## BaCa3Si10O6N12 (space group P1)
r2SCAN results
remark: signs depend on the cell's orientation
piezoelectric stress coefficient (e31): -0.21 C/m²
piezoelectric stress coefficient (e32): 0.00 C/m²
piezoelectric stress coefficient (e33): -0.15 C/m²
piezoelectric stress coefficient (e34): -0.24 C/m²
piezoelectric stress coefficient (e35): -0.09 C/m²
piezoelectric stress coefficient (e36): -0.12 C/m²

## Mg2VWO6 (space group P1)
r²SCAN+U and HSE06 results
remark: signs depend on the cell's orientation
piezoelectric stress coefficient (e21): 0.20 C/m²
piezoelectric stress coefficient (e22): -0.42 C/m²
piezoelectric stress coefficient (e23): -0.21 C/m²
piezoelectric stress coefficient (e24): -0.34 C/m²
piezoelectric stress coefficient (e25): -0.11 C/m²
piezoelectric stress coefficient (e26): 0.08 C/m²

## NiCO4 (space group P21)
r²SCAN+U and HSE06 results
remark: signs depend on the cell's orientation
piezoelectric stress coefficient (e34): -0.01 C/m²
piezoelectric stress coefficient (e36): -0.01 C/m²

## InV3O8 (space group P1)
r²SCAN+U and HSE06 results
remark: signs depend on the cell's orientation
piezoelectric stress coefficient (e31): 0.33 C/m²
piezoelectric stress coefficient (e32): -0.16 C/m²
piezoelectric stress coefficient (e33): -0.30 C/m²
piezoelectric stress coefficient (e34): -0.10 C/m²
piezoelectric stress coefficient (e35): -0.03 C/m²
piezoelectric stress coefficient (e36): 0.00 C/m²

## monoclinic AgInMg2Se4 (space group Cm)
r²SCAN+rVV10 and r²SCAN results
remark: signs depend on the cell's orientation
piezoelectric stress coefficient (e11): 0.28 C/m²
piezoelectric stress coefficient (e12): -0.09 C/m²
piezoelectric stress coefficient (e13): 0.08 C/m²
piezoelectric stress coefficient (e15): 0.30 C/m²
piezoelectric stress coefficient (e24): -0.06 C/m²
piezoelectric stress coefficient (e26): -0.10 C/m²

## orthorhombic BMgO4Sc (space group Pmc2_1)
r2SCAN results
remark: signs depend on the cell's orientation
piezoelectric stress coefficient (e15): -0.18 C/m²
piezoelectric stress coefficient (e24): 0.36 C/m²
piezoelectric stress coefficient (e31): -0.19 C/m²
piezoelectric stress coefficient (e32): 0.31 C/m²
piezoelectric stress coefficient (e33): -0.20 C/m²

## rhombohedral CrNb3O24P6 (space group R3)
r²SCAN+U and HSE06 results
remark: signs depend on the cell's orientation
piezoelectric stress coefficient (e11): 0.00 C/m²
piezoelectric stress coefficient (e14): 0.07 C/m²
piezoelectric stress coefficient (e15): 0.11 C/m²
piezoelectric stress coefficient (e22): 0.09 C/m²
piezoelectric stress coefficient (e31): 0.08 C/m²
piezoelectric stress coefficient (e33): -0.02 C/m²

## monoclinic Co3FeSe4 (space group Cm)
r²SCAN+U and HSE06 results
remark: signs depend on the cell's orientation
piezoelectric stress coefficient (e15): -0.24 C/m²
piezoelectric stress coefficient (e24): 0.19 C/m²
piezoelectric stress coefficient (e31): -0.20 C/m²
piezoelectric stress coefficient (e32): 0.07 C/m²
piezoelectric stress coefficient (e33): -0.14 C/m²